1. Sr6Si2NF [Fm-3m, cubic]: HSE06+SOC undoped Seebeck coefficient (300 K) 20 μV/K, undoped Seebeck coefficient (600 K) 67 μV/K, undoped Seebeck coefficient (900 K) 66 μV/K
2. BaAg2TiS4 [I222]: r2SCAN+SOC (remark: The undoped crystal's own electrons and holes change the coefficient by 10 μV/K or more up to 10¹⁸ per cm³ at 600 K and up to 10¹⁹ at 900 K, and the second set's often at heavier doping and lower temperature too. Those values hang on the gap, and on giving electrons and holes the same relaxation time. r2SCAN usually makes a gap too narrow. HSE06 gives these bands a gap of 1.25 eV) undoped Seebeck coefficient (c, 300 K) 318 μV/K, undoped Seebeck coefficient (c, 600 K) 251 μV/K, undoped Seebeck coefficient (c, 900 K) 219 μV/K
3. Ag3O [P-31m]: r2SCAN+SOC (remark: The undoped crystal's own electrons and holes change the coefficient by 10 μV/K or more up to 10²¹ per cm³ at 300 K, up to 10²¹ at 600 K and up to 10²¹ at 900 K, and the second set's often at heavier doping and lower temperature too. Those values, of which some even have their sign reversed, hang on the overlap, and on giving electrons and holes the same relaxation time. r2SCAN can close a real gap. HSE06 gives these bands no gap) undoped Seebeck coefficient (a, 300 K) 4 μV/K, undoped Seebeck coefficient (a, 600 K) 4 μV/K, undoped Seebeck coefficient (a, 900 K) 2 μV/K, undoped Seebeck coefficient (c, 300 K) -19 μV/K, undoped Seebeck coefficient (c, 600 K) -35 μV/K, undoped Seebeck coefficient (c, 900 K) -45 μV/K
4. AgCuS [Cmcm, orthorhombic]: r2SCAN+SOC (remark: The undoped crystal's own electrons and holes change the coefficient by 10 μV/K or more up to 10¹⁹ per cm³ at 600 K and up to 10²⁰ at 900 K, and the second set's often at heavier doping and lower temperature too. Those values, of which some even have their sign reversed, hang on the gap, and on giving electrons and holes the same relaxation time. r2SCAN usually makes a gap too narrow. HSE06 gives these bands a gap of 1.03 eV) undoped Seebeck coefficient (a, 300 K) 506 μV/K, undoped Seebeck coefficient (a, 600 K) 132 μV/K, undoped Seebeck coefficient (a, 900 K) 23 μV/K
5. Nb2Co2InSb [I-42d, tetragonal]: HSE06+SOC undoped Seebeck coefficient (600 K) 234 μV/K, undoped Seebeck coefficient (900 K) 112 μV/K
6. Sr2CuZn2P3 [P63/mmc]: HSE06+SOC undoped Seebeck coefficient (600 K) 103 μV/K
7. CdSiAsP [Cc, monoclinic]: HSE06+SOC undoped Seebeck coefficient (second, 900 K) -383 μV/K, undoped Seebeck coefficient (third, 900 K) -195 μV/K
8. Ag2CdSiTe3S [Cm, monoclinic]: HSE06+SOC undoped Seebeck coefficient (600 K) -517 μV/K, undoped Seebeck coefficient (900 K) -352 μV/K
9. Cu2O [Fd-3m, cubic]: r2SCAN+SOC (remark: The undoped crystal's own electrons and holes change the coefficient by 10 μV/K or more up to 10¹⁸ per cm³ at 900 K, and the second set's often at heavier doping and lower temperature too. Those values hang on the gap, and on giving electrons and holes the same relaxation time. r2SCAN usually makes a gap too narrow. HSE06 gives these bands a gap of 2.55 eV) undoped Seebeck coefficient (600 K) -272 μV/K, undoped Seebeck coefficient (900 K) -198 μV/K
10. Li6Nb2O7 [P-1, triclinic]: r2SCAN+SOC (remark: The undoped crystal's own electrons and holes change the coefficient by 10 μV/K or more up to 10¹⁹ per cm³ at 600 K and up to 10²⁰ at 900 K, and the second set's often at heavier doping and lower temperature too. Those values hang on the gap, and on giving electrons and holes the same relaxation time. r2SCAN usually makes a gap too narrow. HSE06 gives these bands a gap of 1.28 eV) undoped Seebeck coefficient (300 K) 42 μV/K, undoped Seebeck coefficient (600 K) 50 μV/K, undoped Seebeck coefficient (900 K) 59 μV/K
11. ZnSe [R3m, rhombohedral]: r2SCAN+SOC undoped Seebeck coefficient (900 K) -743 μV/K
12. Cd2P3Cl [C2/c, monoclinic]: r2SCAN+SOC undoped Seebeck coefficient (best conducting, 900 K) -176 μV/K, undoped Seebeck coefficient (second, 900 K) -544 μV/K, undoped Seebeck coefficient (third, 900 K) -231 μV/K
13. ZrTe5 [Cmcm]: HSE06+SOC undoped Seebeck coefficient (300 K) -96 μV/K, undoped Seebeck coefficient (600 K) -83 μV/K, undoped Seebeck coefficient (900 K) -51 μV/K
14. La2Ag2O2TeSe [P4mm]: r2SCAN+SOC undoped Seebeck coefficient (a, 900 K) -101 μV/K, undoped Seebeck coefficient (c, 900 K) -752 μV/K
15. CaSn2O4 [Imma, orthorhombic]: r2SCAN+SOC undoped Seebeck coefficient (900 K) -235 μV/K
16. ordered Hg0.5Zn0.5Se [Pna21, orthorhombic]: r2SCAN+SOC (remark: The undoped crystal's own electrons and holes change the coefficient by 10 μV/K or more up to 10¹⁸ per cm³ at 600 K and up to 10¹⁹ at 900 K, and the second set's often at heavier doping and lower temperature too. Those values, of which some even have their sign reversed, hang on the gap, and on giving electrons and holes the same relaxation time. r2SCAN usually makes a gap too narrow. HSE06 gives these bands a gap of 0.97 eV) undoped Seebeck coefficient (c, 600 K) -352 μV/K, undoped Seebeck coefficient (c, 900 K) -238 μV/K